Calculated properties

In0.5Sc0.5TaO4 [P2/c], random alloy; DFT-HSE06; gaps to the conduction edge at other points (near k = (0.12, 0, −0.36)): 5.69 eV; gaps to the conduction edge at other points (near k = (0.27, 0.5, −0.36)): 5.83 eV; gaps to the conduction edge at other points (near k = (0.05, 0.5, −0.34)): 5.87 eV; gaps to the conduction edge at other points (near k = (0.36, 0, 0.39)): 6.04 eV
CuAlS1.786Se0.214 [I-42d], random solid solution; DFT-HSE06; gaps to the conduction edge at other points (zone-boundary point k = (0, 0, 1)): 3.21 eV
CuAl0.125Ga0.875Te2 [I-42d], random solid solution; DFT-HSE06; gaps to the conduction edge at other points (zone-boundary point k = (0.5, 0.5, 0)): 1.59 eV; gaps to the conduction edge at other points (near k = (0.06, 0, 1)): 1.78 eV
Li0.25Ag0.75TaO3 [R3c], random solid solution; DFT-HSE06; gaps to the conduction edge at other points (Γ): 3.87 eV; gaps to the conduction edge at other points (near k = (0.01, 0.03, 0.47)): 4.11 eV
Al0.969B0.031As [F-43m], random solid solution; DFT-HSE06; gaps to the conduction edge at other points (near k = (0.78, 0, 0)): 2.32 eV
La0.9Y0.1NbO4 [C2/c], random solid solution; DFT-HSE06; gaps to the conduction edge at other points (near k = (0.11, 0.01, 0.38)): 5.41 eV; gaps to the conduction edge at other points (near k = (0.01, 0, 0.31)): 5.48 eV; gaps to the conduction edge at other points (near k = (0.8, 0, −0.34)): 5.56 eV
ZnGe0.357Si0.643As2 [I-42d], random solid solution; DFT-HSE06; gaps to the conduction edge at other points (zone-boundary point k = (0.5, 0.5, 0)): 1.70 eV; gaps to the conduction edge at other points (near k = (0.07, 0, 1)): 1.77 eV
Te0.75Se0.25O3 [R-3c], random solid solution; DFT-HSE06; gaps to the conduction edge at other points (near k = (0.11, 0, 0.22)): 2.76 eV